First-principles data

| Formula | Space group | Method | States at the Fermi level per eV per atom of its element (Cu 3d) | States at the Fermi level per eV per atom of its element (Ge 4s) | States at the Fermi level per eV per atom of its element (Ge 4p) | States at the Fermi level per eV per atom of its element (Si 3p) |
|---|---|---|---|---|---|---|
| ordered Cu3Ge0.5Si0.5 | P4/mmm | r²SCAN | 0.11 | 0.12 | 0.48 | 0.52 |